First-principles data

| compound | space group | system | method | remark | result |
|---|---|---|---|---|---|
| Ta3V8W | P3m1 | - | r2SCAN | - | DOS at EF 0.53 per eV per atom |
| AgMgPt2O6 | No. 65 | - | r2SCAN | - | C11 317 GPa; C12 131 GPa; C13 111 GPa; C22 290 GPa; C23 116 GPa; C33 350 GPa |
| Mg30ZnCrO32 | P4/mmm | - | r2SCAN+U | - | average volume per atom 9.4 A^3/atom |
| Cs2NaLiTe2 | P-4m2 | - | r2SCAN+rVV10 | - | average electron effective mass 0.59 m₀ |
| SrPrAl3O7 | Cmm2 | - | r2SCAN | - | κL along a at room temperature (BTE, r2SCAN) 3.51 W m-1 K-1; lattice thermal conductivity along the b axis at room temperature (BTE, r2SCAN) 2.75 W m-1 K-1; c-axis lattice thermal conductivity at room temperature from the Boltzmann transport equation with r2SCAN 3.02 W m-1 K-1; cutoff MFP giving half of the total lattice thermal conductivity at room temperature by the BTE with the r2SCAN meta-GGA 31.1 nm; lattice contribution to the thermal conductivity at room temperature (directional average, single isotope per element, r2SCAN + BTE) 3.09 W m-1 K-1; proportion of heat-carrying phonon scattering due to four-phonon interactions in an r2SCAN BTE calculation at room temperature 18.6 % |
| C12H8FeN10 | No. 12 | - | r2SCAN+rVV10 | - | electron DOS effective mass 6.8 m₀; conduction-band effective DOS at room temperature 4.4e+20 cm⁻³; energy separation between the two lowest conduction bands 0.18 eV; effective hole mass 2.0 m₀; mdh* 5.4 m₀; effective valence band density of states (300 K) 3.1e+20 cm⁻³ |
| ScCo6Ge4 | No. 187 | - | r2SCAN | - | DOS at EF 0.58 per eV per atom |
| Tb2Tl | No. 59 | - | r2SCAN | - | abs. cross section per particle volume (small sphere in water, 400–700 nm) 17 μm²/μm³; abs. cross section per particle volume (small sphere in water, 700–1350 nm) 4.9 μm²/μm³ |
| Sc8Mn3SnN2 | No. 38 | keeping the Sc8SnGe3N2 lattice | r2SCAN | - | magnetization M 0.59 μB per atom |
| Sn2Bi2Te3Se3 | No. 2 | periodic 2/2 multilayer | rSCAN | - | electronic density of states near the Fermi level (within about 0.4 eV) 0.360 states/eV per atom |
| KScTe2 | No. 194 | - | HSE06 | - | computed Eg 1.62 eV |
| hexagonal GST | - | Mössbauer signal from 121Sb nuclei | r2SCAN+rVV10 | - | δ(Sb) relative to InSb -5.85 mm/s; Sb quadrupole coupling constant -1.25 mm/s; Vzz at the Sb nucleus 2.86 ×10²¹ V/m²; ηQ(Sb) 0.00 |
| Ba3YMg4 | P4/mmm | - | r2SCAN | - | Vzz at the Y nucleus 6.04 ×10²¹ V/m²; ηQ(Y) 0.00 |
| amorphous InGaZnO4 | - | O-site Si (SiO), mean across sites, Fermi energy at the valence band edge, μ_Si from the element and the other chemical potential from the O2 molecule | r2SCAN | the same calculation in HSE06 failed its lab check; a learned potential made the glass; only 2 of 6 sites gave a value | E_form for charge state 0 3.37 eV |
| BaUTiO6 | No. 14 | - | r2SCAN | - | computed Eg 2.31 eV |
| Rb4TlI5 | No. 71 | - | HSE06 | - | computed Eg 4.13 eV |